compound	space group	case	method	alloy mixing energy E$_{mix}$ [meV atom⁻¹]	interaction parameter Ω [eV per shared site]	density ρ [g/cm3]	relative excess volume V^E/V$_{Vegard}$ [%]
SrZr0.75Hf0.25O3	Pnma	random alloy	r²SCAN	0.2	0.005	5.97	0.0